{"compound": "Sr4V4O11", "space_group": "C2", "method": "r²SCAN+U+rVV10", "magnetic moment per formula unit [μB]": 0.00}
{"compound": "Ni3Pt", "space_group": "Fm-3m", "method": "DFT (PBE)", "remark": "doubtful; another spin order may be lower", "net moment per formula unit [μB]": 1.93}
{"compound": "Lu7Ni2", "space_group": "C2/c", "method": "DFT (PBE)", "total spin moment [μB/formula unit]": 0.00}
{"compound": "TiSiAs", "space_group": "Pnma", "method": "r²SCAN+rVV10", "magnetic moment [μB per formula unit]": 0.00}
{"compound": "Dy12Ti2Si10O41", "space_group": "C2/m", "method": "r2SCAN meta-GGA", "remark": "4f moments left out", "magnetic moment [μB/formula unit]": 0.00}
{"compound": "Co10SnB3", "space_group": "Fm-3m", "method": "r2SCAN meta-GGA", "total magnetic moment [μB per formula unit]": 11.38}
{"compound": "TiOsS", "space_group": "F-43m", "method": "r2SCAN meta-GGA", "net magnetic moment [μB per formula unit]": 0.00}
{"compound": "FeNiSi", "space_group": "Pnma", "method": "r2SCAN meta-GGA", "total magnetic moment [μB/formula unit]": 0.00}
{"compound": "nickel(II) stannate (NiSnO3)", "space_group": "R-3", "method": "r²SCAN+U", "magnetic moment per formula unit [μB]": 0.00}
{"compound": "UCuAs2", "space_group": "P4/nmm", "method": "r2SCAN meta-GGA", "magnetic moment [μB/formula unit]": 0.00}
{"compound": "BaAs2O6", "space_group": "Fd-3m", "method": "r2SCAN meta-GGA", "magnetic moment [μB per formula unit]": 0.00}
{"compound": "Y2CrCo2Al", "space_group": "C2/m", "method": "TASK", "remark": "another spin order may be lower", "total spin moment [μB/formula unit]": 5.20}